Computed values

SrCo4P3 (P4/mmm), lattice fixed to that of SrRh4P3; HSEsol; density of electronic states g(E) within roughly 0.2 eV on either side of the Fermi level: 0.286 states/eV per atom
Cu2AuAl2 (C2/m); r2SCAN; plasma energy: 6.31 eV; √⟨v_F²⟩: 10.2 ×10⁵ m/s; ρλ: 13.3 ×10⁻¹⁶ Ω m²; minimum plasma frequency: 5.22 eV; maximum plasma frequency: 7.24 eV; product of bulk resistivity and mean free path (ρ0λ) along the optimal axis: 10.4 ×10⁻¹⁶ Ω m²
1T-ZrSe2 (P-3m1), Hf on Zr's site, in the growth that favours it most; r2SCAN+rVV10 with HSE06 band edges; defect formation enthalpy with the Fermi energy at midgap: -0.01 eV
cubic Laves phase LaAl2; r2SCAN; phonon energy at which the cumulative resistivity at 77 K reaches 50% of its total: 12 meV
NaLiPbBr4 (Imma); r2SCAN shifted to the HSE06 gap + spin-orbit coupling; refractive index along the a axis at 589 nm: 2.04; refractive index n along [010] at λ = 589 nm: 2.05; refractive index n in the crystallographic c direction at λ = 589 nm: 2.07
ZrPd (Cmcm); r2SCAN; unscreened free-carrier plasma energy ħω_p: 3.51 eV; minimum Drude plasma frequency over polarization directions: 3.23 eV; lowest-energy plasmon: 12.31 eV; LSPR quality factor −ε′/ε″ (λ = 633 nm): 0.16; fraction of incident sunlight absorbed by an opaque specimen: 42 %; visible light transmission (VLT) through a 10 nm film: 28 %
interface of SiGe (Ge fraction 0.1875) with Si grown on Si0.8125Ge0.1875(001); HSE06 + spin-orbit coupling; ΔEc (Si relative to Si0.8125Ge0.1875): -0.146 eV; ΔEv (Si0.8125Ge0.1875 relative to Si): 0.107 eV; theoretical band gap of Si0.8125Ge0.1875: 1.04 eV; theoretical band gap of Si: 1.00 eV
WPt5 (P-62m), pressure: 1.5 GPa; PBEsol; lowest zone-center optical phonon frequency (negative if imaginary): 81.12 cm⁻¹
baddeleyite-type NbON (P21/c), temperature: 300; HSE06; HSE06 κph(300 K) along the crystallographic c axis from the Peierls–Boltzmann equation: 20.24 W/m·K
Li3Cu (Fm-3m); WC; lowest zone-center optical phonon frequency (negative if imaginary): 172.7 cm⁻¹
LaAgP2Se6 (P-31c); HSE06; theoretical 1L band gap: 2.33 eV
Mn4GaGe3 (R3); PBEsol+DMFT; maximum long-time d-shell magnetic moment in the paramagnetic phase: 2.062 Bohr magnetons; max. d-shell μ_inst: 2.722 Bohr magnetons
phi-AgIn2 (I4/mcm); MACE-MPA-0 (machine-learned potential); formation energy from the elements: -0.04 eV per atom
BaPbSe2 (R-3m); PET-OMat-S (machine-learned potential); isotropic shear modulus μ (Hill approximation): 21.69 GPa; Young's modulus E in the Hill approximation: 55.23 GPa; elastic constant C11: 66.41 GPa; elastic constant C12: 22.81 GPa; elastic constant C13: 31.77 GPa; elastic constant C33: 59.95 GPa
Rh4SnAs3 (Imm2); r2SCAN; absorption cross section per particle volume (C_abs/V) for a small sphere immersed in water, 400 to 700 nm: 13 μm²/μm³; absorption cross section per particle volume (C_abs/V) for a small sphere immersed in water, 700 to 1350 nm: 4.9 μm²/μm³
VCoRuAl (F-43m); r2SCAN; CIELAB lightness: 82; colour parameter a*: -4; CIE b*: -1; CIELAB chroma C*: 5
Nd10OSe14 (I41/acd); PBE0; formation energy from the elements: -2.28 eV per atom
C10H12N6O4S2 (P-1); r2SCAN+rVV10; occupation n_2p per N atom: 3.8; mean energy of the filled nitrogen 2p states measured from the valence band edge: -4.50 eV; occupation n_3p per S atom: 2.7; mean energy of the filled sulfur 3p states measured from the valence band edge: -4.71 eV
Ba4Zn3AgPb4 (Imm2); PBEsol; mean separation ⟨d⟩ between silver and its 3 closest neighbors: 2.802 Å
BaInF5 (P21/c); r2SCAN; G-modulus: 21.6 GPa; modulus of elasticity in tension: 56.3 GPa; Poisson's coefficient ν: 0.30; ρ: 5.07 g cm⁻³; modulus of hydrostatic compression: 46.9 GPa; universal anisotropy index (5G_V/GR + KV/KR − 6): 1.1
MnCuAu2 (Pmmn); r2SCAN + spin-orbit coupling; m_orb(Au) for M ∥ b: 0.023 Bohr magnetons; orbital moment of Au for c-axis magnetisation: 0.022 Bohr magnetons
AlGeSbO6 (P42nm); r2SCAN+rVV10; bulk modulus: 241 GPa
LaSO3Cl (P21/m); PBEsol (remark: doubtful: two programs disagree under PBEsol); theoretical band gap: 4.22 eV
Ca3Ti2Si4O14 (C2/c); r2SCAN+U shifted to the HSE06 gap; long-wavelength limit of the optical refractive index n∞: 1.76; ion-clamped dielectric constant: 3.09; optical constant n at 589 nm: 1.79; optical birefringence (λ → ∞): 0.074; Δn(589 nm): 0.104; direct-transition absorption onset at α = 1 × 10⁴ cm⁻¹: 2.58 eV